TlSe-type TlInS2 [I4/mcm]
functional: r²SCAN+rVV10, harmonic
r2SCAN frequency of the lowest optical mode at Γ (negative values denote imaginary frequencies): 16 cm^-1
ω_max(Γ) (r2SCAN, no LO-TO splitting): 341 cm^-1
minimum r2SCAN phonon frequency at cell-doubling zone-boundary points (negative if imaginary): 9 cm^-1
r2SCAN most negative phonon frequency (0 if no imaginary modes): 0 cm^-1
maximum phonon energy ħω_max (r²SCAN): 341 cm^-1
average phonon frequency (r2SCAN): 149 cm^-1

Y7CdGa16 [No. 191], element: Cd
functional: r²SCAN, harmonic
r2SCAN frequency of the lowest optical mode at Γ (negative values denote imaginary frequencies): -25 cm^-1
ω_max(Γ) (r2SCAN, no LO-TO splitting): 276 cm^-1
minimum r2SCAN phonon frequency at cell-doubling zone-boundary points (negative if imaginary): -33 cm^-1
r2SCAN most negative phonon frequency (0 if no imaginary modes): -33 cm^-1
maximum phonon energy ħω_max (r²SCAN): 280 cm^-1

NbCuSi [No. 62], element: Cu
functional: r²SCAN, harmonic
r2SCAN frequency of the lowest optical mode at Γ (negative values denote imaginary frequencies): 93 cm^-1
ω_max(Γ) (r2SCAN, no LO-TO splitting): 396 cm^-1
minimum r2SCAN phonon frequency at cell-doubling zone-boundary points (negative if imaginary): 77 cm^-1
r2SCAN most negative phonon frequency (0 if no imaginary modes): 0 cm^-1
maximum phonon energy ħω_max (r²SCAN): 411 cm^-1
average phonon frequency (r2SCAN): 240 cm^-1

Ga2AlAsSe3 [P1], element: Se
functional: r²SCAN, harmonic
r2SCAN frequency of the lowest optical mode at Γ (negative values denote imaginary frequencies): 87 cm^-1
ω_max(Γ) (r2SCAN, no LO-TO splitting): 373 cm^-1
minimum r2SCAN phonon frequency at cell-doubling zone-boundary points (negative if imaginary): 49 cm^-1
r2SCAN most negative phonon frequency (0 if no imaginary modes): 0 cm^-1
maximum phonon energy ħω_max (r²SCAN): 389 cm^-1
average phonon frequency (r2SCAN): 179 cm^-1

Ag2ZnPtO4 [No. 162]
functional: r²SCAN, harmonic
r2SCAN frequency of the lowest optical mode at Γ (negative values denote imaginary frequencies): 24 cm^-1
ω_max(Γ) (r2SCAN, no LO-TO splitting): 644 cm^-1
minimum r2SCAN phonon frequency at cell-doubling zone-boundary points (negative if imaginary): 13 cm^-1
r2SCAN most negative phonon frequency (0 if no imaginary modes): 0 cm^-1
maximum phonon energy ħω_max (r²SCAN): 644 cm^-1
average phonon frequency (r2SCAN): 312 cm^-1

Bi6NpO12 [R-3]
functional: harmonic phonons (r²SCAN+rVV10, with PBEsol+U's Born charges)
r2SCAN frequency of the lowest optical mode at Γ (negative values denote imaginary frequencies): 60 cm^-1
ω_max(Γ) (r2SCAN, no LO-TO splitting): 711 cm^-1
minimum r2SCAN phonon frequency at cell-doubling zone-boundary points (negative if imaginary): 37 cm^-1
r2SCAN most negative phonon frequency (0 if no imaginary modes): 0 cm^-1
maximum phonon energy ħω_max (r²SCAN): 717 cm^-1
average phonon frequency (r2SCAN): 257 cm^-1